DFT results

r2SCAN+rVV10 predicts that a-Si:H (73 at.% Si and 27 at.% H, density 2.090 g/cm³) (remark: a learned potential made the glass; this method failed its lab check; its conductivities tend to be low) has a vibrational thermal conductivity at 600 K in the Allen–Feldman model of 0.608 W m⁻¹ K⁻¹.
HSE06 predicts that Ba2Ga4SnGe3 (space group P-4m2, No. 115) has a calculated E_gap of 0.00 eV.
r²SCAN gives PtSnSe (space group Pca21, No. 29) a largest longitudinal component of the piezoelectric stress tensor in any direction of 0.22 C/m², a longitudinal d_max of 1.9 pC/N, a max. piezo charge constant d (shear mode) of 3.7 pC/N, an absolute value of the hydrostatic piezoelectric charge coefficient of 0.0 pC/N, a highest longitudinal piezoelectric coefficient g of 7.7 mV m/N and a largest electromechanical coupling k_t² of 0.1 %.
HSE06 gives a Sn dopant on an As site in RhSbAs (space group P21/c, No. 14) an acceptor ionization energy (0/-) of 0.00 eV and a (0/-) level's depth below the conduction band minimum of 0.59 eV.
TASK gives Ca2AlF7 (space group Pnma) a calculated smallest vertical gap minus fundamental gap at the TASK level of 0.00 eV.
r2SCAN+rVV10 gives In2RuI8 (space group C2/m) an average Bader charge of In of 1.10 e, an average Bader charge of Ru of 0.38 e and an average Bader charge of I of -0.32 e.
r²SCAN predicts that RbV3O8 (space group P21/m) has a density ρ of 3.66 g/cc, an energy relative to competing phases of -8 meV per atom and a cohesive energy (E_coh) of 5.65 eV/atom.
r2SCAN+rVV10 gives trigonal MgCl2(0001)/trigonal BaMg2Bi2(0001) a work of interfacial separation of 0.172 J m⁻², a shortest nearest-neighbour distance across the interface of 3.29 Å and an interface dipole Δ of -0.454 eV.
r²SCAN predicts that the (11-2) surface of Pr(SO4)Cl (space group P21/c) (ending in O over O) (remark: 4f levels left out) has a filled surface-state position with respect to the VB maximum of 0.30 eV and a scalar surface stress ½ Tr f (positive if tensile) of 1.2 N/m.
r²SCAN gives Ti4GaC2P (space group P-6m2, No. 187) a principal component of the electric field gradient at the gallium site of -15.7 ×10²¹ V/m², an electric field gradient asymmetry η at the gallium nucleus of 0.00, an abs(C_Q) for Ga of 64.8 MHz, a max. NQR freq. (Ga) of 32.4 MHz, a principal component of the electric field gradient at the carbon site of 0.24 ×10²¹ V/m² and an electric field gradient asymmetry η at the carbon nucleus of 0.00.
r2SCAN+rVV10 shifted to the HSE06 gap gives HgZnSe2 (space group I-42d) a calculated optical absorption onset relative to E_g of 0.06 eV, an absorption threshold for vertical transitions at α = 10 μm⁻¹ of 2.43 eV, an α at 589 nm (direct transitions only) of 7.8 per μm and a maximum theoretical PV efficiency for a 0.5-micrometer-thick absorber (direct absorption only) of 29.7 %.
r2SCAN+SOC gives KTl(SeH)2 (space group I4/m, No. 87) a band gap E_g including spin-orbit coupling (r2SCAN) of 1.88 eV.
r2SCAN+rVV10 shifted to the HSE06 gap predicts that ZnIn2Te2S2 (space group P1, No. 1) has a calculated optical absorption onset relative to E_g of 0.11 eV, an absorption threshold for vertical transitions at α = 10 μm⁻¹ of 2.71 eV, an α at 589 nm (direct transitions only) of 1.8 per μm and a maximum theoretical PV efficiency for a 0.5-micrometer-thick absorber (direct absorption only) of 23.1 %.
r2SCAN+rVV10 gives C3H3O3N3 (space group C2/c, No. 15) an energy separation ΔE to the next valence band of 0.00 eV.
r2SCAN+rVV10 predicts that NbCl4F (space group P-1, No. 2) has an average atomic basin volume of niobium from Bader analysis of 10.3 Å³, an average atomic basin volume of chlorine from Bader analysis of 31.1 Å³ and an average atomic basin volume of fluorine from Bader analysis of 13.3 Å³.
r²SCAN gives SrNiPd2In4 (space group R-3m, No. 166) an E_f of -0.47 eV/atom.